## I4/mmm Ba4Sb2O(101) deposited on R-3m TlBiTe2(0001)
r2SCAN+rVV10 with HSE06 band edges results
valence band discontinuity ΔEv (positive if higher in Ba4Sb2O): 0.293 eV
conduction band discontinuity ΔEc (positive if higher in Ba4Sb2O): 1.05 eV

## orthorhombic F4MgNi in #65
r2SCAN+U results
spacing between the uppermost valence band and the next one of like spin: 0.13 eV